Computed values

CuTeBrCl4 (C2)
functional: r2SCAN+U+rVV10
crystal density: 3.79 g/cm3
energy above the convex hull of competing phases: 43 meV per atom

Hf5Si3 (P63/mcm)
functional: r2SCAN
D(EF) with spin-orbit interaction: 0.38 per eV per atom
cohesive energy per atom with spin-orbit coupling (SOC): 6.30 eV per atom

zirconium triselenide (P21/m)
functional: diffusion Monte Carlo on cohesion (with LDA's fixed nodes, against r2SCAN+rVV10)
diffusion Monte Carlo correction to the cohesive energy: -0.13 eV per atom

TiFeLa2AsN3 (P4/nmm), j: 0.72, double counting: fixed, bands: pbesol, kelvin: 600
functional: PBEsol+DMFT at 600 K with J = 0.72 eV and a fixed double counting
magnetic-ion contribution to the states at the poorer edge of the DMFT gap (0 if there is no gap or a wide band sets it): 0.00 %

AlIn2Sc3 (P4/mmm)
functional: r2SCAN+SOC
enthalpy of formation: -0.53 eV per atom

RhCr (Pmma)
functional: r2SCAN
C44: 102 GPa
C55: 52.0 GPa
C66: 98.8 GPa

Bi2CrZr3Hf3 (P-62m)
functional: r2SCAN
principal EFG component Vzz at the Bi site: 1.11 ×10²¹ V/m²
EFG asymmetry parameter η at the Bi site: 0.00
Bi quadrupolar coupling constant CQ (absolute value): 11.3 MHz
highest NQR transition frequency for Bi: 1.89 MHz

AlZrSc (I4mm)
functional: PBEsol
Debye temperature derived from elastic moduli: 392.4 K

Ga6Rh4Ca (P-6m2)
functional: r2SCAN
intraband plasma frequency: 4.08 eV
vF,rms: 5.72 ×10⁵ m/s
interconnect figure of merit ρλ: 18.2 ×10⁻¹⁶ Ω m²
minimum plasma frequency: 2.97 eV
Drude plasma energy (maximum over directions): 5.69 eV
figure of merit ρλ along the optimal transport axis: 10.0 ×10⁻¹⁶ Ω m²

RuMg2H6 (Fm-3m), at 6 GPa
functional: PBEsol
me*: 0.69 m₀

Hf3Zr3ZnSb2 (P-62m)
functional: r2SCAN
enthalpy of formation: -0.59 eV per atom

Al2Cu4Mg3 (C2/m)
functional: r2SCAN
⟨V_Bader⟩(Mg): 6.6 Å³
⟨V_Bader⟩(Cu): 24.6 Å³
⟨V_Bader⟩(Al): 13.4 Å³